First-principles data

Li₂TlNpO₆ [R3] | DFT-r2SCAN | distance to the next conduction band: 0.15 eV | hole mass: 1.8 m_e | hole density of states mass: 5.1 m_e | effective density of valence states at 300 K: 2.9e+20 per cm³ | distance to the next valence band: 0.25 eV